Calculated properties

Crystal	Space group	Functional	Result
orthorhombic AuAg3	Cmmm	DFT-LDA	unit cell volume 129.7 Å³; number of formula units Z 2; volume per atom 16.21 Å³
orthorhombic RbAuThS3	Cmcm	r2SCAN+rVV10	volume of the unit cell 636.5 Å³; number of atoms in the cell 24; volume per atom 26.52 Å³
monoclinic CrPSe3S	C2/m	r2SCAN+rVV10	cell volume (Z = 4) 550.8 Å³
tetragonal Zn2HgS2Te	I-4m2	PET-OMat-S (machine-learned potential)	unit-cell volume 304.9 Å³; number of formula units Z 2; volume per atom 25.40 Å³